ScHfZrN$_3$ (space group I4mm, #107), spin-orbit: if heavy; the Boltzmann equation for a metal (on r2SCAN's electron-phonon coupling, with PBEsol's spin-orbit correction); phonon-limited electrical resistivity at room temperature (r2SCAN, including any spin-orbit correction): 13.50 μΩ·cm; ρ$_{ph}$(300 K) along the best-conducting direction (r2SCAN, SOC-corrected where applicable): 12.47 μΩ·cm; resistivity anisotropy ρ$_{max}$/ρ$_{min}$ (r2SCAN, with any spin-orbit correction): 1.30; electron λ$_{mfp}$ (300 K, r2SCAN, any SOC correction applied): 7.9 nm; r2SCAN Drude scattering time τ of electrons at room temperature, including any SOC correction: 7.7 fs; ρ(300 K) for 8 nm × 8 nm wire (r2SCAN, SOC-corrected where applicable): 22.9 μΩ·cm
Cu$_2$CrSe$_4$ (space group P-42m, #111), Ga$_{Cr}$ center, 1/4 substitution; r2SCAN+rVV10; energy of substitution: 1.53 eV
Sc$_2$Cu$_4$Be$_3$ (space group Fmmm, #69); r²SCAN; interband part of Im ε(ω) at a photon energy of 0.5 eV: 72; interband part of Im ε(ω) at a photon energy of 0.75 eV: 31; interband part of Im ε(ω) at a photon energy of 1 eV: 32; interband part of Im ε(ω) at a photon energy of 1.25 eV: 25; interband part of Im ε(ω) at a photon energy of 1.5 eV: 21; interband part of Im ε(ω) at a photon energy of 2 eV: 11
Gd$_2$GaSbO$_7$ (space group Imma, #74); r²SCAN; density of states effective mass for electrons: 0.38 m0; effective density of states at the conduction band edge at room temperature: 5.9e+18 cm^-3; CB1–CB2 separation within the CBM spin channel: 0.87 eV; valence-band hole effective mass: 2.6 m0; hole DOS effective mass: 5.6 m0; N$_V$ (300 K): 3.3e+20 cm^-3